Calculated properties

r²SCAN+rVV10 gives CoSi₂ (111)/single-layer Bi₂Te₃ an unrelaxed separation energy per unit area of 0.680 J/m², an interlayer spacing at the contact of 2.504 Å, a work function Φ of the contact of 5.258 eV and a vacuum-level shift ΔE_vac upon sheet adsorption of -0.785 eV. DFT (r2SCAN) predicts that Ca1 Ge2 Ni1 Pt1 in I4̄m2 has an average Bader volume of Ca of 13.4 Å³, an average Bader volume of Ni of 14.6 Å³, an average Bader volume of Pt of 23.0 Å³ and an average Bader volume of Ge of 18.6 Å³.